| compound | space group | functional | remark | result |
|---|---|---|---|---|
| LuCo | P21/m, monoclinic | DFT (PBEsol) | - | volume of the conventional unit cell (4 atoms) 71.08 Å³ |
| Pt2CuZn | R-3m | DFT (PBEsol) | - | unit cell volume (hexagonal axes, Z = 3) 165.9 Å³ |
| Mn3(TeO3)4 | P-1, triclinic | r2SCAN+U | - | cell volume V (19 atoms) 255.7 Å³; volume per atom 13.46 Å³ |
| Ga2AlN2As | P3m1, trigonal | revTPSS | - | volume of the unit cell 173.1 Å³; number of formula units Z 2 |
| NbPtS2Te2 | P1, triclinic | r2SCAN+D3(BJ) | - | cell volume V 136.6 Å³; number of atoms in the cell 6 |
| CaF2-type UN2 | - | r2SCAN meta-GGA | - | volume of the conventional unit cell 145.8 Å³; number of formula units Z 4 |
| Dy2Ni2Sn | P4/mbm, tetragonal | DFT (PBE) | - | unit cell volume 197.9 Å³; number of atoms in the cell 10 |
| GeSi7 | P-4m2 | DFT-LDA | - | volume of the conventional unit cell 159.1 Å³; number of atoms in the cell 8 |
| ReNbB2 | Amm2 | HSE06 hybrid DFT | - | unit cell volume 83.66 Å³; number of formula units Z 2; volume per atom 10.46 Å³ |
| Sr2ZrTiO6 | Fm-3m, cubic | DFT (PBEsol) | - | cell volume V 517.2 Å³; number of formula units Z 4 |
| SrCuO2 | Cmmm | DFT (PBEsol) | - | volume of the unit cell (16 atoms) 222.8 Å³ |
| CsPd4Sb4 | P2/m, monoclinic | r2SCAN+rVV10 | - | conventional cell volume 291.2 Å³; number of formula units Z 1; volume per atom 32.35 Å³ |
| LiCuSc2Te4 | I-42m, tetragonal | HSE12 | - | volume of the unit cell (16 atoms) 513.8 Å³ |
| Ac2MgSiN4 | P21/m, monoclinic | r2SCAN+rVV10 | - | unit cell volume 707.5 Å³; number of atoms in the cell 48; volume per atom 14.74 Å³ |
| NbGaBr6 | R-3, rhombohedral | optB88-vdW | - | unit-cell volume (hexagonal axes) 741.0 Å³; number of atoms in the cell 24 |
| ScRhTe | F-43m, cubic | MS2 | - | unit cell volume (12 atoms) 243.9 Å³; volume per atom 20.32 Å³ |
| Sc6Hg2N | Fm-3m | DFT (PBEsol) | - | unit-cell volume 685.1 Å³; number of atoms in the cell 36; volume per atom 19.03 Å³ |
| NbCo2 | Fd-3m, cubic | DFT (PBEsol) | - | cell volume (24 atoms) 293.5 Å³; volume per atom 12.23 Å³ |
| PtPd2 | P-3m1, trigonal | DFT (PBE) | - | unit cell volume 46.06 Å³; number of atoms in the cell 3; volume per atom 15.35 Å³ |
| La3Rh4Ga4 | Immm | PET-OMAD-S (machine-learned potential) | doubtful: it relaxed to a cell whose proportions differ from the given one's by over 8% | volume of the conventional unit cell 439.7 Å³; number of atoms in the cell 22; volume per atom 19.99 Å³ |
| WNbV2C3 | R3m | HSE12s | - | conventional cell volume (hexagonal axes) 220.1 Å³; number of formula units Z 3 |
| Cs2AgVS4 | Fddd | r2SCAN+rVV10 | - | unit cell volume 1940 Å³; number of atoms in the cell 64 |
| CsCuPdS5 | P21/m, monoclinic | r2SCAN+rVV10 | - | conventional cell volume 365.0 Å³; number of formula units Z 2; volume per atom 22.81 Å³ |
| Sc3Ti4N8 | C2/m, monoclinic | r2SCAN meta-GGA | - | unit cell volume (30 atoms) 322.8 Å³ |
| Zn2SnGeP4 | I-4, tetragonal | r2SCAN+rVV10 | - | volume of the unit cell 336.3 Å³; number of formula units Z 2 |
| Zr3Ru | Immm, orthorhombic | PET-MAD-S 1.6 (machine-learned potential) | - | cell volume 161.3 Å³; number of formula units Z 2 |
| ErZr3Ru4 | Im-3m, cubic | r2SCAN+U | - | cell volume 283.5 Å³; number of atoms in the cell 16; volume per atom 17.72 Å³ |
| LiAgGeO3 | P21, monoclinic | DFT (PBE) | - | cell volume 154.8 Å³; number of atoms in the cell 12 |
| ScIn3Bi2O4 | Amm2, orthorhombic | r2SCAN+rVV10 | - | volume of the conventional unit cell (Z = 2) 369.5 Å³ |
| Li4Mg8Ga3Ag | Pm-3m, cubic | PET-MAD-S 1.6 (machine-learned potential) | - | unit cell volume (16 atoms) 287.8 Å³; volume per atom 17.99 Å³ |
| NiCu3Al3 | R3m, rhombohedral | HSE06 hybrid DFT | - | unit cell volume (hexagonal axes) 273.8 Å³; number of atoms in the cell 21 |
| SrTiO3 | Imma, orthorhombic | r2SCAN+rVV10 | - | cell volume 236.5 Å³; number of formula units Z 4 |